Calculated properties

formula  symmetry  system  functional  remark  κ_L along a in a single 100 nm grain [W m-1 K-1]  lattice contribution to the thermal conductivity along b within one grain of size 100 nm [W m-1 K-1]  c-axis κ_ph within one 100 nm crystallite [W m-1 K-1]
ZrVO4  C2/m, #12  at T = 300 K  r²SCAN+U  -  4.3  5.3  3.6
K2Mn3V2O8(CO3)  P63/m, #176  at T = 600 K  r²SCAN+U  -  1.3  1.3  1.4
Sr2ScAlO5  Cmc21  at 600 K  r2SCAN  -  4.1  1.5  1.5
CaMnO2  Pmmn, #59  at T = 300 K  r²SCAN+U  -  4.0  3.1  2.7
Sr2ZrO4  Pbam, #55  at T = 600 K  r2SCAN  -  2.2  2.1  3.9
PtTiO4  I41md, #109  at T = 600 K  r2SCAN  -  5.0  5.0  5.1
BaV(PO4)2  C2/m, #12  at T = 600 K  r²SCAN+U  -  1.4  2.0  0.97
MnPSe4  C2/m, #12  at T = 300 K  r²SCAN+rVV10  metallic, and in good metals electrons carry most of the heat; the lattice part leaves out scattering by electrons, so may be too high  0.93  8.3  9.2